compound & space group & system & theory & remark & result \\
\hline
NpOsSi & Pnma & 237Np Mössbauer spectrum & DFT-r2SCAN & - & isomer shift against NpAl2 (Np) -10 mm/s \\
amorphous Ge32Si18Te50 & - & - & r²SCAN with HSE06's shift & a learned potential made the glass & refractive index at 1550 nm 4.031 \\
Zr8Ga4CN3 & P-3m1 & neutral carbon interstitial (C_i), 48-atom cell, from the pure elements & DFT-PBEsol & - & defect formation energy 1.76 eV \\
Cs2CrCl4 & Cmce & - & r²SCAN+U+rVV10 & - & mean spins with what they induce (Cr) 4 μB \\
In2AsBi & I-42d & (110) surface plane, 6.9 Å film & DFT-r2SCAN & - & mean distance to the nearest neighbour 2.707 Å; distance between the film's outermost nuclei 5.349 Å; shortest distance between two atoms 2.618 Å \\
CaZrV2O8 & I-4m2 & calcium-site vacancy (v_Ca) & r²SCAN with HSE06 band edges & further charges may be stable & zero phonon line (electron capture at charge +3) 2.75 eV; relaxation energy (electron capture at charge +3) 1.93 eV; mean phonon energy (electron capture at charge +3) 44 meV; classical barrier to nonradiative capture (electron capture at charge +3) 0.09 eV; emission peak if radiative (electron capture at charge +3) 0.82 eV; emission width at 300 K (electron capture at charge +3) 0.82 eV \\
an amorphous solid of 11.0% Si, 89.0% Te by atoms & - & - & r²SCAN+rVV10 & a learned potential made the glass; this method failed its lab check; its conductivities tend to be low & Allen-Feldman thermal conductivity (100 K) 0.122 W/(m K); Allen-Feldman thermal conductivity (150 K) 0.125 W/(m K); Allen-Feldman thermal conductivity (200 K) 0.127 W/(m K); Allen-Feldman thermal conductivity (250 K) 0.128 W/(m K); Allen-Feldman thermal conductivity (400 K) 0.128 W/(m K); Allen-Feldman thermal conductivity (500 K) 0.129 W/(m K) \\
Zr2Co12P7 & P-6 & - & r²SCAN with spin–orbit coupling & - & magnetic anisotropy constant 0.30 MJ/m³; magnetic anisotropy energy 0.075 meV per magnetic atom; magnetic anisotropy field 2.1 T; magnetic hardness parameter 1.72; bound on the energy product 25 kJ/m³; spin magnetisation 0.36 T \\